Simulation summary

We ran PET-OMat-S (machine-learned potential) on Zr$_6$CuTe$_2$ (space group P$\bar{6}$2m) and found that its volume of the unit cell is 195.0 Å³ and its number of atoms in the cell is 9.